tetragonal K<sub>3</sub>Mn<sub>2</sub>F<sub>7</sub> [I4/mmm]
functional: r²SCAN+U
bulk over shear modulus: 2.21
longitudinal sound speed: 5.27 km/s
transverse sound speed: 2.80 km/s
mean sound speed: 3.13 km/s
Debye temperature: 372 K
minimum lattice thermal conductivity: 0.96 W/(m K)

InTe [R3m], Te vacancy, site 3a at 0 0 0.49
functional: r²SCAN+rVV10 with HSE06 band edges
remark: further charges may be stable
transition level above valence band (0/-2): 0.57 eV
transition level below conduction band (0/-2): 0.44 eV

orthorhombic ZrTi<sub>3</sub>N<sub>4</sub>O<sub>2</sub> [Amm2]
functional: r²SCAN+D3(BJ)-ATM
highest zone-centre vibration of the computed cell: 892.7 cm⁻¹
energy of mixing from Zr2N2O and Ti2N2O in the I4/mmm structure: 24.88 meV/atom

BaZrO3 [I4/mcm], Ti substituting for Ba, 1 in 6
functional: r2SCAN
net spin moment of the cell: 2 μB
largest spin moment on one atom: 1.207 μB

NiTiTeO₆ [P3̄1c, No. 163]
functional: r²SCAN+U and HSE06
static dielectric constant: 15.3

triclinic Cr<sub>6</sub>O<sub>11</sub> [P-1]
functional: HSE06
calculated least direct gap: 0.21 eV

rhombohedral Gd<sub>3</sub>ScO<sub>6</sub> [R-3], evaluated at temperature T = 600 K
functional: r2SCAN
cubic forces at classical thermal displacements percent of harmonic: 20
four phonon percent of heat carrying phonons scattering: 5
tunnelling percent of conductivity: 11

monoclinic Gd<sub>4</sub>VO<sub>4</sub>Se<sub>4</sub> [C2/m]
functional: r2SCAN
mean Bader charge (Gd): 2.04 e
mean Bader charge (V): 1.78 e
mean Bader charge (O): -1.32 e
mean Bader charge (Se): -1.17 e

triclinic vanadium oxydifluoride (VOF<sub>2</sub>) [P1]
functional: r²SCAN+U
Curie Weiss temperature: 211 K

cubic MgNi<sub>3</sub>B [Pm-3m]
functional: r2SCAN
magnetisation: 0.11 T
spin polarisation at Fermi level: -5 %

orthorhombic silica (SiO<sub>2</sub>) [Ibam], (011)-oriented surface, O-terminated, with Si beneath
functional: r2SCAN
filled surface states above valence top: 2.78 eV
empty surface states below conduction bottom: 1.12 eV
tensile surface stress averaged over directions: 0.3 N/m

hexagonal Zr<sub>3</sub>Ir<sub>2</sub>PtAl<sub>3</sub> [P-62m]
functional: r2SCAN
plasma frequency: 3.83 eV
rms Fermi velocity: 4.86 ×10⁵ m/s
resistivity times mean free path: 17.7 ×10⁻¹⁶ Ω m²
lowest plasma frequency: 2.06 eV
highest plasma frequency: 5.96 eV
resistivity times mean free path along best axis: 7.75 ×10⁻¹⁶ Ω m²